r2SCAN+rVV10 predicts that C24H26N4O4 in P-1 has a hole mass (at 8° from a) of 6.1 m_e and a hole mass (at 11° from [011]) of 34 m_e.

DFT (r2SCAN) gives D022 TaGa3(101) surface a surface energy of 1.35 J/m².